With r2SCAN+rVV10, we obtain for Cs₃Y₃HfS₈ (R3̄m, no. 166) an electron DOS mass mde of 0.56 m_e, a conduction-band effective DOS at 300 K of 1.1e+19 cm⁻³, a gap to the next-higher conduction band of 0.33 eV, an effective mass of holes of 0.92 m_e, a density of states effective mass of holes of 2.2 m_e and a valence band effective density of states Nv at 300 K of 8e+19 cm⁻³. With r2SCAN, we obtain for CsPaB₂O₆ (Pmn2₁, no. 31) an electron DOS mass mde of 23 m_e, a conduction-band effective DOS at 300 K of 2.7e+21 cm⁻³, a gap to the next-higher conduction band of 0.00 eV, an effective mass of holes of 1.7 m_e, a density of states effective mass of holes of 3.4 m_e and a valence band effective density of states Nv at 300 K of 1.6e+20 cm⁻³.